DFT results

HfO$_{2}$ (hafnium oxide) (P4$_{2}$/nmc); PET-OMAD-S (machine-learned potential); unit cell volume (6 atoms): 65.20 Å³; volume per atom: 10.87 Å³
Li$_{2}$YScC$_{2}$ (P-4m2); r²SCAN; unit cell volume: 82.98 Å³; number of formula units Z: 1; volume per atom: 13.83 Å³
Ga$_{2}$SbTe$_{4}$ (I4/m); GAM; unit cell volume (14 atoms): 535.1 Å³
HfTi$_{3}$O$_{8}$ (C222); GGA-PBEsol; unit cell volume (24 atoms): 288.9 Å³; volume per atom: 12.04 Å³
D03 triiron aluminide; MACE-MPA-0 (machine-learned potential); unit cell volume: 193.0 Å³; number of formula units Z: 4; volume per atom: 12.06 Å³
Ca$_{2}$PtP (Amm2); HSE; unit cell volume: 185.9 Å³; number of formula units Z: 2; volume per atom: 23.23 Å³
CaAlCrO$_{4}$ (P-1); r²SCAN; unit cell volume (Z = 4): 302.4 Å³
B2 CoFe; r²SCAN; unit cell volume (Z = 1): 22.83 Å³
Ag4Hg2Sn2SeS7 (P1); r²SCAN; unit cell volume: 402.3 Å³; number of formula units Z: 1
Ba2ScAgO4 (P4/mmm); MACE-MPA-0 (machine-learned potential); unit cell volume (8 atoms): 147.6 Å³
Na$_{2}$PtO$_{6}$ (R-3); GGA-PBE; unit cell volume (hexagonal axes, 27 atoms): 319.1 Å³
ScCr$_{2}$Be$_{6}$ (R-3m); r²SCAN; unit cell volume (hexagonal axes, 54 atoms): 582.7 Å³
Na$_{2}$Ga$_{3}$ (I4/mmm); PET-MAD-S 1.6 (machine-learned potential); unit cell volume: 460.3 Å³; number of atoms in the cell: 20
Ca5Ge2Te2 (Cmce); r2SCANh; unit cell volume: 1013 Å³; number of formula units Z: 4
Cs$_{2}$Pd$_{3}$Se$_{4}$ (Fmmm); GGA-PBEsol; unit cell volume: 1017 Å³; number of formula units Z: 4; volume per atom: 28.26 Å³
SrRuIrSi$_{2}$ (I-4m2); MACE-MPA-0 (machine-learned potential); unit cell volume (10 atoms): 184.9 Å³; volume per atom: 18.49 Å³
rocksalt magnesium sulfide; r2SCAN+rVV10; unit cell volume (Z = 4): 139.8 Å³
Cu3Au-type ScIr$_{3}$; DFT-LDA; unit cell volume (Z = 1): 58.48 Å³
LiPO$_{3}$ (lithium metaphosphate) (C2/c); r²SCAN; unit cell volume: 414.8 Å³; number of formula units Z: 8
AgAlCl$_{3}$Br (P1); SevenNet-0+D3(BJ) (machine-learned potential); unit cell volume (6 atoms): 165.8 Å³
InGa$_{2}$Al$_{3}$N$_{6}$ (P31m); r²SCAN; unit cell volume: 138.1 Å³; number of atoms in the cell: 12
NaIn$_{3}$As$_{2}$S$_{2}$ (P-4m2); BEEF-vdW; unit cell volume (Z = 1): 233.0 Å³
TiCl$_{4}$ (titanium tetrachloride) (P2$_{1}$/c); r²SCAN; unit cell volume: 639.4 Å³; number of formula units Z: 4
Ba2PbTi3O9 (P3m1); revPBE; unit cell volume: 205.2 Å³; number of formula units Z: 1; volume per atom: 13.68 Å³